Ti2Pt2In (P4/mbm) by LAK => density of states within about 0.2 eV of the Fermi level 0.607 states/eV per atom
BaRuSb (P4/nmm) by mBEEF => density of states within about 0.2 eV of the Fermi level 0.717 states/eV per atom
Mn4Sb2AsP (P-3m1) by DFT-PBEsol => density of states within about 0.2 eV of the Fermi level 0.816 states/eV per atom, spin polarisation near the Fermi level -37.77 %, shear modulus (Hill average) 32.42 GPa, Young's modulus (Hill average) 87.91 GPa, elastic constant C11 144.2 GPa, elastic constant C12 71.71 GPa
Mg2ScAu2Ga2 (R-3m) by DFT-PBEsol => density of states within about 0.2 eV of the Fermi level 0.316 states/eV per atom
ordered W0.5Mo0.5Te2, atomically thin sheet by rSCAN => density of states within about 0.2 eV of the Fermi level 0.124 states/eV per atom
Mo2IrRh (Pmm2) by DFT-r2SCAN => density of states within about 0.2 eV of the Fermi level 0.700 states/eV per atom, mean Fermi velocity 5.410 10⁵ m/s, Drude plasma energy (mean over directions) 6.827 eV, resistivity times mean free path, ρλ (mean over directions) 6.777 10⁻¹⁶ Ω m²
TiPdSi2 (P4/mmm) by r²SCAN+rVV10 => density of states within about 0.2 eV of the Fermi level 0.447 states/eV per atom, mean Fermi velocity 4.616 10⁵ m/s
Heusler MnNi2Sb by DFT-PBEsol => density of states within about 0.2 eV of the Fermi level 0.550 states/eV per atom, mean Fermi velocity 4.542 10⁵ m/s, spin polarisation near the Fermi level -11.16 %, elastic constant C11 160.6 GPa, elastic constant C12 160.7 GPa, elastic constant C44 83.22 GPa
Mn2Co4SiGe (P4/mmm) by DFT-PBEsol => density of states within about 0.2 eV of the Fermi level 0.309 states/eV per atom, spin polarisation near the Fermi level 98.35 %, shear modulus (Hill average) 109.9 GPa, Young's modulus (Hill average) 285.3 GPa, elastic constant C11 410.1 GPa, elastic constant C12 106.6 GPa
Co2Pt2CuAl (P4mm) by TPSS => density of states within about 0.2 eV of the Fermi level 0.769 states/eV per atom, spin polarisation near the Fermi level -44.54 %, largest spin moment on one atom 1.942 μB
YAu4Ga (Cmmm), lattice fixed to that of YCu4Ga by DFT-HSE06 => density of states within about 0.2 eV of the Fermi level 0.324 states/eV per atom
BaPd2Sb2 (I4/mmm) by DFT-HSE06 => density of states within about 0.2 eV of the Fermi level 0.359 states/eV per atom
Rh2RuAl4 (R3m), +2% (0001) biaxial strain, out-of-plane dimension fixed by HISS (remark: doubtful: the average over energy may be far from the value at the Fermi level itself, and can even change the other way) => density of states within about 0.2 eV of the Fermi level 0.461 states/eV per atom
YCoIn5 (P4/mmm), uniaxial strain ∥ [001]: +0.8% by DFT (LDA) => density of states within about 0.2 eV of the Fermi level 0.332 states/eV per atom, energy relative to the unstrained cell 0.467 meV/atom, uniaxial stress, positive in tension 0.925 GPa
Sn2Ge5C (R3m) by DFT-r2SCAN => density of states within about 0.2 eV of the Fermi level 0.225 states/eV per atom, elastic constant C11 73.06 GPa, elastic constant C12 35.18 GPa, elastic constant C13 6.91 GPa, elastic constant C33 68.87 GPa, elastic constant C44 0.46 GPa
Co3Fe (P63/mmc) by PBEsol+SOC => density of states within about 0.2 eV of the Fermi level 1.191 states/eV per atom, largest spin moment on one atom 2.437 μB, largest orbital moment on one atom, in size 0.077 μB
ordered TiTa0.5Nb1.5 (P3m1), lattice fixed to that of Ti2TaW3 by r²SCAN+D3(BJ)+SOC => density of states within about 0.2 eV of the Fermi level 1.213 states/eV per atom
ZrNiSi (C2/m) by DFT (LDA) => density of states within about 0.2 eV of the Fermi level 0.714 states/eV per atom
W3Sn (Pm-3n) by WC => density of states within about 0.2 eV of the Fermi level 0.500 states/eV per atom
Ta3Nb2Rh (P4/mmm) by r²SCAN+SOC => density of states within about 0.2 eV of the Fermi level 0.797 states/eV per atom
Sn2Si3C4Ge (R3m), at a pressure of 6 GPa by HSEsol => density of states within about 0.2 eV of the Fermi level 0.088 states/eV per atom
ordered LaAs0.5Sb0.5 (P4/mmm) by r²SCAN+rVV10 => density of states within about 0.2 eV of the Fermi level 0.062 states/eV per atom
δ-TaNi3 by DFT-r2SCAN => density of states within about 0.2 eV of the Fermi level 0.589 states/eV per atom
NbCu2 (I4/mmm), lattice fixed to that of NbPt2 by HSEsol => density of states within about 0.2 eV of the Fermi level 0.587 states/eV per atom, mean Fermi velocity 4.096 10⁵ m/s
Sr4ZnIn (P4/mmm) by r²SCAN+SOC => density of states within about 0.2 eV of the Fermi level 0.767 states/eV per atom
ordered LiMg0.5Zn0.5 (Fm-3m) by DFT-PBEsol => density of states within about 0.2 eV of the Fermi level 0.352 states/eV per atom, mean Fermi velocity 9.458 10⁵ m/s, shear modulus (Hill average) 17.79 GPa, Young's modulus (Hill average) 45.09 GPa, elastic constant C11 40.17 GPa, elastic constant C12 28.33 GPa
SnSTe (P3m1) by r²SCAN+D3(BJ) => density of states within about 0.2 eV of the Fermi level 0.232 states/eV per atom
NbMo2Se2Te4 (P3m1), at a pressure of 1.5 GPa by DFT-HSE06 => density of states within about 0.2 eV of the Fermi level 0.351 states/eV per atom
Ti2GaC MAX phase (P63/mmc), +2.4% [0001] uniaxial strain, lateral dimensions fixed by DFT-PBEsol => density of states within about 0.2 eV of the Fermi level 0.336 states/eV per atom, energy relative to the unstrained cell 6.339 meV/atom, uniaxial stress, positive in tension 6.405 GPa
IrRh6Cd (P4/mmm) by TM (remark: doubtful: the average over energy may be far from the value at the Fermi level itself, and can even change the other way) => density of states within about 0.2 eV of the Fermi level 1.040 states/eV per atom
Mg2CoZn3 (R-3m) by AM05 => density of states within about 0.2 eV of the Fermi level 0.516 states/eV per atom
Ni3Sb2 (Ibam), biaxially strained by +2% in the (001) plane by DFT (LDA) => density of states within about 0.2 eV of the Fermi level 0.458 states/eV per atom